DFT results

We ran DFT (PBEsol) on KTlBr2 in P4/mmm and found that its cell volume V is 140.8 Å³ and its number of atoms in the cell is 4.